| Crystal | Symmetry | Method | Result |
|---|---|---|---|
| C2 Mg3 N10 Zr9 | P3̄m1 | r2SCAN | volume of the conventional unit cell 285.1 Å³; number of atoms in the cell 24; volume per atom 11.88 Å³ |
| Ga2 In1 N5 Sc2 | Cm | PET-OMAD-S+D3(BJ) (machine-learned potential) | volume of the conventional unit cell 211.6 Å³; number of formula units Z 2 |
| Ac(HF)(BF4)2F | P21/m | r2SCAN | volume of the conventional unit cell (Z = 2) 378.6 Å³; volume per atom 13.52 Å³ |
| Al9 P9 Pb1 S36 Te2 | P1 | r²SCAN+rVV10 | volume of the conventional unit cell (Z = 1) 1435 Å³ |
| body-centered cubic Ag₃PO₄ | - | HSEsol | volume of the conventional unit cell 212.6 Å³; number of formula units Z 2 |
| CuInSeS | Cc | r2SCAN | volume of the conventional unit cell 365.1 Å³; number of formula units Z 4 |
| Ca1 Co3 Ge1 Sn1 | P6̄m2 | PET-OMat-S (machine-learned potential) | volume of the conventional unit cell 98.40 Å³; number of atoms in the cell 6 |
| Ba1 O1 | P6₃/mmc | SCAN+rVV10 | volume of the conventional unit cell 98.02 Å³; number of atoms in the cell 4 |
| Au1 In1 Sc1 | P6₃/mmc | PET-MAD-S 1.6 (machine-learned potential) | volume of the conventional unit cell 120.8 Å³; number of atoms in the cell 6; volume per atom 20.14 Å³ |
| Ti2NbO5 | C2/m | r2SCAN | volume of the conventional unit cell 362.9 Å³; number of atoms in the cell 32; volume per atom 11.34 Å³ |
| ordered In₀.₅Ga₀.₅As₀.₂₅Sb₀.₇₅ | Amm2 | PBEsol | volume of the conventional unit cell (16 atoms) 479.5 Å³; volume per atom 29.97 Å³ |
| Se | Cmme | LDA | volume of the conventional unit cell (8 atoms) 213.8 Å³ |
| Ba2 F2 Hg1 Te2 | P4̄m2 | PBEsol+D3 | volume of the conventional unit cell (7 atoms) 188.5 Å³; volume per atom 26.93 Å³ |
| Nb1 Se5 Te3 Zr3 | P3m1 | rVV10 | volume of the conventional unit cell (Z = 1) 327.7 Å³ |
| ZnIn | Cmcm | r2SCAN | volume of the conventional unit cell (8 atoms) 166.2 Å³; volume per atom 20.78 Å³ |
| F5 K1 Li1 Ti1 | P4/nmm | r²SCAN+U | volume of the conventional unit cell (16 atoms) 197.9 Å³ |